r2SCAN predicts that GaZnAu2Sc4 (R-3m) has an elastic constant C11 of 165 GPa, an elastic constant C12 of 73.9 GPa, an elastic constant C13 of 61.9 GPa, an elastic constant C33 of 155 GPa, an elastic constant C44 of 25.9 GPa and an elastic constant C14 of -18.7 GPa.
r2SCAN predicts that D019 Fe3Ge (P6_3/mmc) has an average formation energy E_f for a vacancy set of 1.20 eV.